Computed values

We ran DFT (r2SCAN) on ordered Si1.5Ge0.5C [P63mc] and found that its unit cell volume is 156.8 Å³ and its number of atoms in the cell is 12.

We ran DFT-PBEsol on In3PAsSb [Imm2] and found that its unit cell volume (Z = 2) is 350.8 Å³.

When KCdInCl4 [P21/m] is calculated with r²SCAN+rVV10, the unit cell volume (Z = 2) is 415.0 Å³ and the volume per atom is 29.64 Å³.

When Cu2HgSnS2Se2 [Ama2] is calculated with DFT-PBEsol, the unit cell volume is 716.3 Å³ and the number of atoms in the cell is 32.

When Zn2SnGeN4 [Pmn21] is calculated with hybrid DFT (HSE06), the unit cell volume is 197.4 Å³, the number of formula units Z is 2 and the volume per atom is 12.34 Å³.

When YSc5N6 [P2/m] is calculated with DFT-PBE, the unit cell volume is 144.9 Å³ and the number of atoms in the cell is 12.

When Sn3S5 [C2/m] is calculated with r²SCAN+rVV10, the unit cell volume (Z = 4) is 778.2 Å³ and the volume per atom is 24.32 Å³.

When Al2PAs [I-42d] is calculated with PET-OMat-S+D3(BJ) (machine-learned potential), the unit cell volume (16 atoms) is 343.2 Å³.

We ran r²SCAN+D3(BJ) on Zr2Ti3RuN6 [C2/m] and found that its unit cell volume is 248.3 Å³, its number of atoms in the cell is 24 and its volume per atom is 10.35 Å³.

We ran r²SCANh on CuZn23Mo7TcN32 [P1] and found that its unit cell volume is 770.6 Å³, its number of atoms in the cell is 64 and its volume per atom is 12.04 Å³.

We ran r²SCAN+D4 on Be2Zn3S4Se [I-4m2] and found that its unit cell volume (20 atoms) is 356.4 Å³.

We ran DFT-PBE on CdZnSeTe [R3m] and found that its unit cell volume (hexagonal axes) is 356.7 Å³ and its number of formula units Z is 3.

We ran DFT-PBE on yttrium nickel borocarbide [I4/mmm] and found that its unit cell volume (12 atoms) is 130.8 Å³.

We ran DFT-PBE on Nb4C2PS [P-6m2] and found that its unit cell volume is 109.9 Å³ and its number of atoms in the cell is 8.

When AgAl [Fd-3m] is calculated with DFT-PBEsol, the unit cell volume (16 atoms) is 267.1 Å³.

When BaPbZr2O6 [Cm] is calculated with DFT (LDA), the unit cell volume is 284.6 Å³ and the number of atoms in the cell is 20.

When CSi5 [C222] is calculated with mBEEF, the unit cell volume is 388.3 Å³, the number of formula units Z is 4 and the volume per atom is 16.18 Å³.

We ran DFT (r2SCAN) on Sc2MgN [P63/mmc] and found that its unit cell volume is 142.6 Å³, its number of formula units Z is 2 and its volume per atom is 17.83 Å³.

We ran r²SCAN+rVV10 on 4H-tin disulfide and found that its unit cell volume is 138.6 Å³ and its number of atoms in the cell is 6.

We ran rev-vdW-DF2 on Tl2HgSe2 [Pbam] and found that its unit cell volume (10 atoms) is 306.4 Å³.

When BeZn3O4 [I-42m] is calculated with SevenNet-0 (machine-learned potential), the unit cell volume is 172.3 Å³, the number of formula units Z is 2 and the volume per atom is 10.77 Å³.

When CuAgI2 [P-4m2] is calculated with GFN1-xTB (tight binding), the unit cell volume (Z = 1) is 130.6 Å³.

We ran rev-vdW-DF2 on Zr2TiS6 [P-31c] and found that its unit cell volume (18 atoms) is 381.4 Å³.

We ran DFT (r2SCAN) on K4SrNp3O12 [Im-3m] and found that its unit cell volume is 644.4 Å³ and its number of atoms in the cell is 40.

When niobium carbide [P-6m2] is calculated with PET-OMat-S (machine-learned potential), the unit cell volume is 23.51 Å³ and the number of formula units Z is 1.

When Na2MnRh2S6 [C2/m] is calculated with DFT (r2SCAN), the unit cell volume (Z = 2) is 418.9 Å³.

When Th2MnAl4 [Cmcm] is calculated with DFT (r2SCAN), the unit cell volume is 625.0 Å³, the number of formula units Z is 4 and the volume per atom is 22.32 Å³.

We ran PET-OMAD-S (machine-learned potential) on zinc selenide [Fm-3m] and found that its unit cell volume is 146.5 Å³ and its number of atoms in the cell is 8.

When GaAl2BN4 [P3m1] is calculated with MACE-MPA-0 (machine-learned potential), the unit cell volume (Z = 1) is 77.78 Å³ and the volume per atom is 9.722 Å³.

When Tb5Si3B [P63/mcm] is calculated with DFT (r2SCAN), the unit cell volume (18 atoms) is 407.7 Å³.

We ran DFT-PBE on copper thiochromite [P21/c] and found that its unit cell volume (Z = 2) is 223.6 Å³.

When half-Heusler MnCoSb [F-43m] is calculated with DFT-PBE, the unit cell volume (12 atoms) is 198.0 Å³ and the volume per atom is 16.50 Å³.